Computed values

According to r2SCAN+rVV10 with HSE06 band edges, Si(100) with an Os(10-10) overlayer (remark: this method failed a lab check: a barrier's change between two metals on one substrate) has an electron barrier of 0.561 eV and a hole barrier of 0.555 eV. Experimentally, Os on Si has a Schottky barrier for electrons of 0.7 eV (300 K, n-type; average where reported values spread).
At the r2SCAN+rVV10 with HSE06 band edges level, PrN(100) with a Th(100) overlayer (remark: this method failed a lab check: a barrier's change between two metals on one substrate; 4f levels left out) shows an electron barrier of -0.479 eV and a hole barrier of 0.897 eV.
At the r2SCAN+rVV10 with HSE06 band edges level, FeSi(110) with a Hf5Ge3(10-10) overlayer (remark: this method failed a lab check: a barrier's change between two metals on one substrate) shows an electron barrier of 0.78 eV and a hole barrier of 0.67 eV.
At the r2SCAN+rVV10 with HSE06 band edges level, Rh(111) on ZrO2(100) (polar orthorhombic hafnia structure) shows an electron barrier of 1.95 eV.
According to r2SCAN with HSE06 band edges, Ge(111) covered by PtBi2 (remark: this method failed its lab check) has an electron barrier of 0.70 eV.
At the r2SCAN+rVV10 with HSE06 band edges level, La2Si2O7(011) with a Pt3Ge(112) overlayer (remark: this method failed a lab check: a barrier's change between two metals on one substrate) shows an electron barrier of 3.75 eV and a hole barrier of 3.20 eV.
At the r2SCAN+rVV10 with HSE06 band edges level, Fm-3m Pd(100) on Pm-3m BaSnO3(100) (remark: this method failed a lab check: a barrier's change between two metals on one substrate) shows an electron barrier of 0.338 eV and a hole barrier of 2.25 eV.
According to r2SCAN with hybrid band edges, a LaO1.09N0.27 gate dielectric on 4H-SiC (remark: a learned potential made the glass; this method failed a lab check: barrier for electrons) has an electron barrier of -0.529 eV.
At the r2SCAN with HSE06 band edges level, Si(001) covered by ZrRuSi (remark: this method failed its lab check) shows an electron barrier of 0.16 eV and a hole barrier of 0.96 eV.
According to r2SCAN+rVV10 with HSE06 band edges, ZnSb2O6(100) with a NbP(001) overlayer (remark: this method failed a lab check: a barrier's change between two metals on one substrate) has an electron barrier of -0.471 eV and a hole barrier of 3.28 eV.
At the r2SCAN+rVV10 with HSE06 band edges level, the W(111)/1L InSe contact (remark: the sheet didn't stay whole; this method failed a lab check: a barrier's change between two contacts, against spectra) shows an electron barrier of 0.949 eV and a hole barrier of 1.463 eV.
At the r2SCAN with HSE06 band edges level, 3C-SiC(001) covered by HfNi2Ga (remark: this method failed its lab check) shows an electron barrier of 0.78 eV and a hole barrier of 1.44 eV.